- HfZrSi₄ in Amm2, no. 38: DFT-r2SCAN formation energy -0.61 eV per atom
- PtCu6 in R-3m: DFT-r2SCAN formation energy -0.05 eV per atom